DFT results

Within r²SCAN, NiPdY₂ (space group P2₁/m, monoclinic) is found to have a conventional cell volume (8 atoms) of 169.3 Å³ and a volume per atom of 21.16 Å³. Ba₂Cu₃O₈Y (space group P4/mmm, tetragonal) was studied in PET-OMat-S (machine-learned potential), where its cell volume equals 179.0 Å³ and its number of formula units Z equals 1. Within MACE-MPA-0 (machine-learned potential), L10 CoFe is found to have a unit cell volume (Z = 1) of 23.32 Å³ and a volume per atom of 11.66 Å³. Within r²SCAN+U, CuMg₃₀MnO₃₂ (space group P4/mmm, tetragonal) is found to have a unit cell volume (Z = 1) of 598.4 Å³ and a volume per atom of 9.350 Å³. ordered Si₀.₅Sn₀.₅ (space group C2/c, monoclinic) was studied in MACE-MPA-0 (machine-learned potential), where its unit cell volume (16 atoms) equals 434.2 Å³. ordered AlP₀.₅As₀.₅ (space group P-4m2, tetragonal) was studied in MACE-MPA-0 (machine-learned potential), where its unit cell volume (4 atoms) equals 87.77 Å³ and its volume per atom equals 21.94 Å³. Within r²SCAN, BaGaZn (space group Pnma, orthorhombic) is found to have a volume of the conventional unit cell (Z = 4) of 307.3 Å³ and a volume per atom of 25.61 Å³. AgK₂Rb₃Sb₂ (space group R-3m, rhombohedral) was studied in MACE-MPA-0 (machine-learned potential), where its unit cell volume (hexagonal axes, Z = 3) equals 957.2 Å³. Within HSEsol, Cu₂S₃Sn (space group Imm2, orthorhombic) is found to have a conventional cell volume (12 atoms) of 235.0 Å³ and a volume per atom of 19.59 Å³. GeSeSn₂Te₂ (space group P3m1, trigonal) was studied in MACE-MPA-0 (machine-learned potential), where its unit cell volume (Z = 1) equals 180.6 Å³. Within PET-OMat-S (machine-learned potential), AuNiP (space group P4/nmm, tetragonal) is found to have a unit cell volume of 87.91 Å³ and a number of atoms in the cell of 6. Within PBE, Ba5Hg3Pb3 (space group P-6m2) is found to have a volume of the unit cell of 411.8 Å³, a number of formula units Z of 1 and a volume per atom of 37.44 Å³. Ag₂GeS₂Te (space group Cmc2₁, orthorhombic) was studied in MACE-MPA-0 (machine-learned potential), where its cell volume equals 625.2 Å³ and its number of atoms in the cell equals 24. HMgNa₃O₈P₂ (space group P-1, triclinic) was studied in r²SCAN, where its unit cell volume (Z = 1) equals 161.8 Å³ and its volume per atom equals 10.79 Å³. Within PET-MAD-S 1.6 (machine-learned potential), InZr₃ (space group I4/mmm, tetragonal) is found to have a volume of the unit cell of 179.3 Å³ and a number of atoms in the cell of 8. O₂PbTeTi (space group I4mm, tetragonal) was studied in PBEsol, where its cell volume V (Z = 2) equals 172.5 Å³ and its volume per atom equals 17.25 Å³.